RbCoF₃ in P4/mmm, no. 123
functional: r²SCAN
density of states within about 0.4 eV of the Fermi level: 0.714 states/eV per atom
largest spin moment on one atom: 2.736 μB
experimental value: RbCoF3 (phase not stated): ordered moment 3 μB (for Co, 4.2 K)

Fe₆Co₃Pt₄Ni₃ in Cmmm, no. 65, Ag(Co) defect (next to 8 Fe and 4 Pt), sublattice concentration 1/6
functional: r2SCAN+rVV10
density of states within about 0.4 eV of the Fermi level: 0.559 states/eV per atom
spin polarisation near the Fermi level: -56.89 %
net spin moment of the cell: 54.02 μB
largest spin moment on one atom: 3.251 μB

Pd₄Ni in C2/m, no. 12
functional: LDA
density of states within about 0.4 eV of the Fermi level: 1.603 states/eV per atom
spin polarisation near the Fermi level: -29.12 %
largest spin moment on one atom: 0.844 μB

Hf₄CN₃ in P4/mmm, no. 123, neutral N(C) defect, 32-atom supercell
functional: HSE
density of states within about 0.4 eV of the Fermi level: 0.229 states/eV per atom